Simulation summary

## HfS2(0001) covered by TaO2(100)
r²SCAN+rVV10 with HSE06 band edges results
remark: this method failed a lab check: a barrier's change between two metals on one substrate
electron barrier: 0.27 eV
hole barrier: 1.58 eV

## NiSi2/Si(111) Schottky junction, with interfacial As
r²SCAN with HSE06 band edges results
remark: this method failed its lab check
electron barrier: 0.02 eV
hole barrier: 1.09 eV

## 1L-MoTe2 in contact with ZrSiS
r²SCAN+rVV10 with HSE06 band edges results
remark: this method failed a lab check: a barrier's change between two contacts, against spectra
electron barrier: 1.07 eV
hole barrier: 0.310 eV

## V3Ir on ZnO(000-1)
r²SCAN with HSE06 band edges results
remark: this method failed its lab check
electron barrier: -0.19 eV
hole barrier: 2.69 eV

## MgWO4(010)/Sn(100) interface
r²SCAN+rVV10 with HSE06 band edges results
electron barrier: 0.837 eV

## Cl in an interstitial site at the interface between NiGe(212) and the Ge(001) substrate, 2D concentration of 1.55×10¹⁴ atoms per cm²
HSE06 results
remark: another sort of site lies lower; an idealized interface; the same calculation in r2SCAN failed its lab check
electron barrier: 0.46 eV
hole barrier: 0.28 eV

## ZnF2(100)/Re(0001) interface
r²SCAN+rVV10 with HSE06 band edges results
remark: the interface didn't stay intact
electron barrier: 1.98 eV

## Ru2Si/Si(110) Schottky junction, with interfacial Zn
r²SCAN with HSE06 band edges results
remark: this method failed its lab check
electron barrier: 0.61 eV
hole barrier: 0.51 eV